Calculated properties

According to r²SCAN, Pt3Al5Si (C2/c) has a formation enthalpy of -0.91 eV per atom.
According to HSE06, Na₂Co(PO₄)F (Pbcn, No. 60) has a magnitude of the largest Co magnetic moment within atomic spheres of 2.64 μB.
According to r2SCAN+rVV10, melt-quenched amorphous Hf₀.₈₉Ba₀.₁₁O₁.₈₉ (remark: a learned potential made the glass) has a clamped-ion relative permittivity of 4.13 and a static dielectric constant of 18.8.
According to r2SCAN+rVV10 with HSE06 band edges, rhombohedral ZnSnF₆ (01-12) on TiO₂ (101) (I4₁/amd) has a valence band step from TiO₂ to ZnSnF₆ of -2.35 eV and a conduction band step from TiO₂ to ZnSnF₆ of 0.38 eV.
According to GW (G₀W₀@r2SCAN), S₈O (cyclooctasulfur monoxide) (Pca2₁, No. 29) (at 6 GPa) has a calculated smallest direct gap of 3.102 eV.
At the r2SCAN with HSE06 band edges level, a vacant Ba site (Va_Ba) in Ruddlesden–Popper Ba₃Sn₂O₇ (site 4e at 0 0 0.19) (remark: further charges may be stable) shows a full width at half maximum of the emission band at 300 K for electron capture at charge -1 of 0.57 eV.
At the HSE06 with spin–orbit coupling level, an Al₀.₈₁₂₅Ga₀.₁₈₇₅As₀.₁₂₅Sb₀.₈₇₅/In₀.₈₁₂₅Ga₀.₁₈₇₅As₀.₅Sb₀.₅ heterostructure on a (001) AlSb substrate shows a conduction band step from Al₀.₈₁₂₅Ga₀.₁₈₇₅As₀.₁₂₅Sb₀.₈₇₅ to In₀.₈₁₂₅Ga₀.₁₈₇₅As₀.₅Sb₀.₅ of -1.012 eV, a valence band step from In₀.₈₁₂₅Ga₀.₁₈₇₅As₀.₅Sb₀.₅ to Al₀.₈₁₂₅Ga₀.₁₈₇₅As₀.₁₂₅Sb₀.₈₇₅ of -0.184 eV, a calculated band gap of Al₀.₈₁₂₅Ga₀.₁₈₇₅As₀.₁₂₅Sb₀.₈₇₅ of 1.321 eV and a calculated band gap of In₀.₈₁₂₅Ga₀.₁₈₇₅As₀.₅Sb₀.₅ of 0.125 eV.
According to r2SCAN+rVV10 with HSE06 band edges, cubic CdF₂ (111) on cubic CaF₂ (111) has a valence band step from CaF₂ to CdF₂ of 0.291 eV and a conduction band step from CaF₂ to CdF₂ of -3.98 eV. In the lab, the interface of CaF2 with CdF2 shows a conduction band offset of 2.9 eV (CaF2's edge is the higher, film, on Si(111), XPS).
At the r2SCAN+rVV10 level, CsAgTe₂ (C2/m, No. 12) shows a volumetric mass density of 5.65 g/cc, an E_hull (compound itself excluded from the hull) of 20 meV/atom and a cohesive energy of 2.85 eV per atom.
According to r²SCAN, Tl₂BaO₄ (Fd-3m, No. 227) has a CBM effective mass of 0.37 m_e.
According to SG4, Cs4BeAs2 (R-3m) has a volume per atom of 41.5 Å3/atom.
According to MS-B86bl, Sc2TiZnN (P4/mmm) has a DOS within ~0.2 eV of EF of 0.462 states/eV per atom.
According to r²SCAN, the (10-14) surface of La5NdAl6O18 (P321) has an E_surf of 1.51 J m⁻².
At the r²SCAN level, Sc₂Ru₂C₃ (C2/m, No. 12) shows a volume per atom of 12.6 Å3/atom.
At the r2SCAN+rVV10 level, MgPSe₂S (C2/m, No. 12) (at 600 K) shows a κL along a of 3.8 W/mK, a LTC along the b-axis of 3.4 W/mK and a lattice thermal conductivity along [001] of 0.93 W/mK.
At the r2SCAN+U level, La₂CoTi₃O₁₀ (I-4m2, No. 119) shows a modulus of rigidity (G) of 74.5 GPa, a Young modulus of 192 GPa, a transverse contraction ratio of 0.29, a volumetric mass density of 5.35 g/cc, a bulk modulus of elasticity of 144 GPa and a universal elastic anisotropy index of 0.89.